Formula, Space group, Theory, Remark, Result
SrLaNi2O6, R32, r2SCAN+U, -, "unit cell volume (hexagonal axes, Z = 3) 335.4 Å³"
TiSc4AsTe2, P2/m, DFT-r2SCAN, not the ground state, unit cell volume (8 atoms) 192.4 Å³
monoclinic potassium hexachlorotellurate, -, r2SCAN+rVV10, -, unit cell volume 511.4 Å³; number of formula units Z 2
TcCaF6, P312, WC, -, unit cell volume (Z = 1) 114.2 Å³
GaInLi2Se4, I-4, SCAN+rVV10, -, unit cell volume 389.4 Å³; number of atoms in the cell 16
ordered AlSe0.75S0.25, P3m1, PET-OMAD-S+D3(BJ) (machine-learned potential), -, unit cell volume 180.2 Å³; number of atoms in the cell 8; volume per atom 22.53 Å³
chalcopyrite CuBSe2, I-42d, DFT-PBEsol, -, unit cell volume (Z = 4) 266.1 Å³
TiMoCoAu, P4mm, DFT-PBE, -, unit cell volume (Z = 1) 60.05 Å³